{"formula": "Ca3MgIn", "sg": "Cmcm", "xc": "r2SCAN", "shear modulus [GPa]": 18.6, "tensile modulus [GPa]": 45.5, "lateral contraction ratio ν": 0.22, "ρ_calc [g/cc]": 2.70, "hydrostatic bulk modulus [GPa]": 27.5, "universal anisotropic index": 2.0}
{"formula": "La8SnSb3Te4", "sg": "R-3m", "case": "119Sn Mössbauer spectrum", "xc": "r²SCAN+rVV10", "Sn Mössbauer shift δ (w.r.t. CaSnO3 or SnO2) [mm/s]": 1.96, "tin quadrupole splitting Δ [mm/s]": -0.10, "principal component of the electric field gradient at the tin site [×10²¹ V/m²]": 1.19, "Sn-site field-gradient asymmetry parameter": 0.00}
{"formula": "UTl2GeSe4", "sg": "P2/m, #10", "xc": "r²SCAN+rVV10", "U spin moment magnitude (with SOC) [Bohr magnetons]": 1.87}
{"formula": "Al2CrO5", "sg": "C2/c", "xc": "r²SCAN+U", "rms displacement u_rms of Al along [100] at T = 298 K [angstrom]": 0.056, "rms vibrational amplitude of Al in the b direction at 298 K [angstrom]": 0.059, "square root of the c-axis mean-square displacement (MSD) of Al at 298 K [angstrom]": 0.058, "rms displacement u_rms of Cr along [100] at T = 298 K [angstrom]": 0.054, "rms vibrational amplitude of Cr in the b direction at 298 K [angstrom]": 0.047, "square root of the c-axis mean-square displacement (MSD) of Cr at 298 K [angstrom]": 0.057}
{"formula": "SnTl2S3", "sg": "C2/m, #12", "case": "based on the r²SCAN-rVV10 crystal structure", "xc": "QSGW with the vertex", "calculated energy band gap [eV]": 2.0, "experiment": "band gap = 1.44 eV (monoclinic)"}
{"formula": "calcite-type InBO3", "xc": "HSE06", "remark": "or more", "min[E_CB2(k) − E_CB1(k)] for k near the CBM (HSE06) [eV]": 3}
{"formula": "GdOs2CP", "sg": "Cmcm", "xc": "r2SCAN", "mean on-site interatomic force constant (IFC) for Gd [N/m]": 139, "mean on-site interatomic force constant (IFC) for Os [N/m]": 290, "mean on-site interatomic force constant (IFC) for C [N/m]": 306, "mean on-site interatomic force constant (IFC) for P [N/m]": 193}
{"formula": "Sc4BSe3", "sg": "Cmmm", "xc": "r2SCAN", "shear modulus [GPa]": 62.7, "tensile modulus [GPa]": 153, "lateral contraction ratio ν": 0.22, "ρ_calc [g/cc]": 4.63, "hydrostatic bulk modulus [GPa]": 90.9, "universal anisotropic index": 0.13}
{"formula": "AgPtPdSc", "sg": "Pmmm, #47", "xc": "r2SCAN", "bare conduction-electron plasma energy E_p [eV]": 3.09, "smallest principal Drude plasma energy ħω_p [eV]": 2.79, "lowest plasmon energy ħω_pl [eV]": 21.12, "solar-weighted absorptance of an optically thick sample [%]": 41, "fraction of daylight transmitted by a 10-nm-thick film [%]": 12, "hyperbolic bandwidth [eV]": 0.00}
{"formula": "Cs5SbSe4Cl2", "sg": "Amm2, #38", "xc": "r²SCAN+rVV10", "cell volume per atom [A^3/atom]": 42}
{"formula": "Rb3CeY3Se8", "sg": "R-3m", "xc": "r²SCAN+rVV10", "formation energy per atom [eV per atom]": -2.0}
{"formula": "ordered Mg0.5Cd0.5SiAs2", "sg": "I-4, #82", "case": "Si_Mg center, growth conditions giving the lowest defect formation energy", "xc": "r²SCAN with HSE06 band edges", "E_form at the VBM (q = +2) [eV]": -0.14, "E_form at the VBM (q = +1) [eV]": 0.78, "E_form at the VBM (q = 0) [eV]": 1.98, "E_form at the VBM (q = -1) [eV]": 4.05, "E_form at the VBM (q = -2) [eV]": 6.22}
{"formula": "Ru2Ta", "sg": "I41/amd, #141", "case": "(001) surface, 18.0 Å thick film", "xc": "PET-OMat-S (machine-learned potential)", "surface energy per unit area [J m⁻²]": 2.5}
{"formula": "Rh4Sn3Bi", "sg": "Pm", "xc": "r2SCAN", "avg. Bader charge (Rh) [e]": -0.63, "avg. Bader charge (Sn) [e]": 0.67, "avg. Bader charge (Bi) [e]": 0.49}
{"formula": "Mg6HgS6Se", "sg": "R3m", "xc": "PBEsol", "formation energy per atom [eV per atom]": -1.2}
{"formula": "In2Cs3I7", "sg": "C2/m, #12", "xc": "r²SCANh", "cell volume per atom [A^3/atom]": 58}
{"formula": "Ag2CuAsS4", "sg": "Ama2", "xc": "M06-SX", "calculated energy band gap [eV]": 0.0}
{"formula": "SrCN2 (01-12)/cubic LaAlO3 (110)", "xc": "r²SCAN+rVV10 with HSE06 band edges", "valence-band offset (SrCN2 minus LaAlO3) [eV]": 0.169, "conduction-band offset (SrCN2 minus LaAlO3) [eV]": -0.292}
{"formula": "La2PtSn", "sg": "Amm2", "xc": "r2SCAN", "principal component of the electric field gradient at the tin site [×10²¹ V/m²]": -8.29, "Sn-site field-gradient asymmetry parameter": 0.97}
{"formula": "SnCa2Br6", "sg": "P-31m, #162", "case": "at T = 300 K", "xc": "r²SCAN+rVV10", "median mean free path of heat carriers [nm]": 7.6, "thermal-conductivity-weighted median phonon group velocity [km s⁻¹]": 1.4, "median phonon scattering time for heat-carrying modes [ps]": 5.4}
{"formula": "Zn3Au6Ni", "sg": "P21/m, #11", "xc": "r2SCAN", "formation energy per atom [eV per atom]": -0.1}
{"formula": "Ni2SiAs", "sg": "Pbca, #61", "xc": "r2SCAN", "shear modulus [GPa]": 66.4, "tensile modulus [GPa]": 175, "lateral contraction ratio ν": 0.31, "ρ_calc [g/cc]": 6.96, "hydrostatic bulk modulus [GPa]": 157, "universal anisotropic index": 0.57}
{"formula": "Pm-3m ScAl3(100) on C2/m Al2O3(100)", "xc": "r²SCAN+rVV10", "shortest interatomic distance across the interface [angstrom]": 2.32, "interface dipole [eV]": 0.56}
{"formula": "Zn3GdAs3", "sg": "P63/mmc, #194", "xc": "HSE06", "calculated minimum vertical gap between the valence and conduction bands [eV]": 0.64}
{"formula": "Ba2N2F", "sg": "C2/c, #15", "case": "biaxial ε_∥ = +1%, (001) plane", "xc": "PBEsol", "lowest optical-branch frequency at the BZ center (negative for an imaginary mode) [cm⁻¹]": 62.38}
{"formula": "Zn4Sr3Si4", "sg": "Immm, #71", "xc": "r2SCAN", "bulk modulus B_0 [GPa]": 62}
{"formula": "Rh6NiFe5", "sg": "Cmmm, #65", "xc": "r2SCAN", "μ_0M_s [T]": 1.75, "spin polarisation at the Fermi level [%]": -68}
{"formula": "Cu8MgY3", "sg": "R3m, #160", "xc": "r2SCAN", "L*": 80, "CIE a*": 2, "CIELAB yellow-blue coordinate b*": 8, "metric chroma C*_ab": 8}
{"formula": "Ag2BeGeS4", "sg": "I-42m, #121", "case": "at the lattice parameters of BeAg2SnS4", "xc": "r2SCAN", "calculated direct band gap [eV]": 0.964}
{"formula": "RhPTe", "sg": "Pbca, #61", "xc": "r2SCAN", "cell volume per atom [A^3/atom]": 19}
{"formula": "NbLi5O5", "sg": "C2/c, #15", "case": "holes", "xc": "r²SCAN with spin–orbit coupling", "Seebeck coefficient (1e+18 cm⁻³ doping, 900 K) [uV/K]": 861, "Seebeck coefficient (1e+19 cm⁻³ doping, 900 K) [uV/K]": 663, "Seebeck coefficient (1e+20 cm⁻³ doping, 900 K) [uV/K]": 464, "Seebeck coefficient (1e+21 cm⁻³ doping, 900 K) [uV/K]": 266}
{"formula": "Sr2Cu(HSeO3)2(SeO3)2", "sg": "P-1", "xc": "HSE06", "magnitude of the largest Cu magnetic moment within atomic spheres [Bohr magnetons]": 0.74}